Simulation summary

| Compound | Symmetry | System | Theory | Remark | Result |
|---|---|---|---|---|---|
| Co2CrGaO6 | R3 | -0.8% biaxial strain in the (0001) plane | HSE06 | - | computed energy band gap 2.81 eV |
| junction between AlGaAs (Al content 31.25%) and GaAsP (P content 68.75%), coherently strained to (001)-oriented GaAs | - | - | HSE06 + SOC | - | CBM of GaAs₀.₃₁₂₅P₀.₆₈₇₅ relative to Al₀.₃₁₂₅Ga₀.₆₈₇₅As -0.0620 eV; VBM of Al₀.₃₁₂₅Ga₀.₆₈₇₅As relative to GaAs₀.₃₁₂₅P₀.₆₈₇₅ 0.000578 eV; computed energy gap of Al₀.₃₁₂₅Ga₀.₆₈₇₅As 1.72 eV; computed energy gap of GaAs₀.₃₁₂₅P₀.₆₈₇₅ 1.66 eV |
| TiAuZn₆ | P4/mmm | - | r2SCAN | - | ΔEf -0.18 eV/atom |
| rutile titanium(IV) oxide | P4₂/mnm | magnesium-aluminum pair (Mg_Ti–Al_Ti) | r2SCAN | sensitive to the host's soft mode | metastable acceptor ionization energy (0/1-) -0.03 eV; metastable charge-state transition level (1-/2-) referenced to the VBM -0.34 eV; metastable charge-state transition level (2-/3-) referenced to the VBM -0.26 eV |
| GeSiTe₃ | P-31m | calculated at 300 K | r²SCAN+rVV10 | - | median mean free path (MFP) of heat-conducting phonons 30 nm; κ-weighted median phonon speed 1.7 km/s; median lifetime of heat-carrying phonons 15 ps |
| BaAu2GeTe4 | I222 | holes | r²SCAN + SOC | The undoped crystal's own electrons and holes change the coefficient by 10 μV/K or more up to 10¹⁹ per cm³ at 300 K, up to 10²⁰ at 600 K and up to 10²⁰ at 900 K, and the second set's often at heavier doping and lower temperature too. Those values hang on the overlap, and on giving electrons and holes the same relaxation time. r2SCAN can close a real gap. HSE06 gives these bands a gap of 0.11 eV | thermoelectric power at 900 K and a carrier density of 1e+18 cm⁻³ 7 μV/K; thermoelectric power at 900 K and a carrier density of 1e+19 cm⁻³ 15 μV/K; thermoelectric power at 900 K and a carrier density of 1e+20 cm⁻³ 73 μV/K; thermoelectric power at 900 K and a carrier density of 1e+21 cm⁻³ 47 μV/K |
| YInBr6 | C2 | - | HSE06 | - | computed Eg (1L) 4.12 eV |
| Ga3AlSb3As | Pm | - | HSE06 | - | computed energy band gap 0.29 eV |
| PtAuF₆ | P-1 | - | r²SCAN shifted to the HSE06 gap | - | computed absorption onset energy minus bandgap 0.30 eV; direct-transition absorption onset at α = 10 × 10⁴ cm⁻¹ 3.11 eV; 589 nm absorption coefficient due to k-conserving transitions 0.00 per μm; η_max of an ideal 0.5 μm thick solar cell (direct transitions only) 6.7 % |
| FrRbAg2Te2 | P-3m1 | at 3 GPa | HSE06 | - | frequency of the lowest Γ-point optical mode (negative values denote imaginary frequencies) 44.07 cm-1 |
| pyrite-type magnesium ditelluride | - | - | r²SCAN+rVV10 | - | one-dimensional rms displacement of Mg atoms at 298 K 0.120 Å; one-dimensional rms displacement of Te atoms at 298 K 0.102 Å |
| InAlS₂(100) slab | I4/mcm | 3.9 Å thin film | HSE06 | - | computed energy band gap 1.02 eV |